First-principles data

Formula, Symmetry, Theory, Result
spinel CdIn2O4, Fd-3m, optB88-vdW, cell volume (Z = 8) 802.1 Å³; volume per atom 14.32 Å³
Ca2Ir4GeP3, P-4m2, r²SCAN, unit-cell volume 164.4 Å³; number of atoms in the cell 10
Mo3Sb7, Im-3m, PET-OMat-S (machine-learned potential), unit cell volume 902.1 Å³; number of formula units Z 4; volume per atom 22.55 Å³
BaSrCuO3, Imm2, SevenNet-l3i5 (machine-learned potential), unit cell volume 195.9 Å³; number of formula units Z 2; volume per atom 16.32 Å³
NbV3O10, P1, GGA-PBEsol, unit cell volume 174.9 Å³; number of formula units Z 1
NbPt3, P6_3/mmc, GGA-PBEsol, unit cell volume 123.1 Å³; number of atoms in the cell 8
SnSe2, P4_2/nmc, r2SCAN+rVV10, unit cell volume 176.0 Å³; number of formula units Z 2; volume per atom 29.34 Å³
C6H2N10O10, P21/c, r2SCAN+rVV10, cell volume (56 atoms) 631.7 Å³
AlBP2, P3m1, HSE12, cell volume V (4 atoms) 63.00 Å³; volume per atom 15.75 Å³
Cs2HgTe2, I4/mmm, r2SCAN+D3(BJ), cell volume (Z = 2) 556.5 Å³; volume per atom 55.65 Å³
Ti2NiRh2CuAl2, P-4m2, r²SCAN, unit cell volume (8 atoms) 108.9 Å³; volume per atom 13.61 Å³
Al3InAs4, P-43m, r²SCAN, unit-cell volume 193.1 Å³; number of formula units Z 1
BaSr3Mg2Si4O14, Cm, r²SCAN, volume of the conventional unit cell 680.3 Å³; number of formula units Z 2
AsO2F, P-1, r2SCAN+D4, unit cell volume 212.6 Å³; number of formula units Z 4
L11 AgSbTe2, -, r²SCAN, "volume of the unit cell (hexagonal axes, 12 atoms) 339.8 Å³"
Na2CdF4, Pbam, r²SCAN, volume of the unit cell 187.9 Å³; number of formula units Z 2; volume per atom 13.42 Å³